Simulation summary

Ni8Al (I4/mmm); DFT-r2SCAN; cell volume V (Z = 2): 192.6 Å³
Sc3HfSb2C2 (No. 156); DFT (LDA); volume of the conventional unit cell (Z = 1): 134.4 Å³
MgB (No. 166); DFT (LDA); volume of the conventional unit cell (hexagonal axes, 12 atoms): 145.6 Å³
MgCe (Pm-3m); DFT-r2SCAN; unit cell volume: 58.50 Å³; number of formula units Z: 1
cubic ZrO2 (Fm-3m); WC; unit cell volume: 129.2 Å³; number of atoms in the cell: 12; volume per atom: 10.77 Å³
MoRhAl2 (No. 123); MACE-MPA-0 (machine-learned potential); unit cell volume: 56.08 Å³; number of formula units Z: 1
RbNaAuAs (No. 11); r2SCAN+rVV10; unit-cell volume (8 atoms): 216.7 Å³; volume per atom: 27.09 Å³
In2Rh (I4/mcm); SevenNet-0 (machine-learned potential); conventional cell volume (12 atoms): 249.4 Å³; volume per atom: 20.79 Å³
wurtsalt ZnZrN2; vdW-DF3-opt1; cell volume (4 atoms): 48.69 Å³
AuCu3Hg4 (No. 123); DFT-PBEsol; volume of the conventional unit cell: 132.9 Å³; number of atoms in the cell: 8; volume per atom: 16.61 Å³
Mn3Ga2Si (No. 65); r2SCAN+rVV10; conventional cell volume: 152.4 Å³; number of formula units Z: 2
HfZrSiO6 (P3m1); PW91; unit-cell volume (9 atoms): 90.89 Å³; volume per atom: 10.10 Å³
Ta4Mo (No. 166); DFT-r2SCAN; volume of the conventional unit cell (hexagonal axes): 262.2 Å³; number of atoms in the cell: 15
IrNiCuAl3 (No. 99); DFT-r2SCAN; conventional cell volume: 76.12 Å³; number of atoms in the cell: 6
Mo3VS8 (No. 44); GFN1-xTB (tight binding) (remark: doubtful: it relaxed to a cell whose proportions differ from the given one's by over 8%); volume of the unit cell: 412.2 Å³; number of formula units Z: 2; volume per atom: 17.18 Å³
CsB7O10(OH)2 (No. 15); DFT-r2SCAN; unit cell volume (88 atoms): 1035 Å³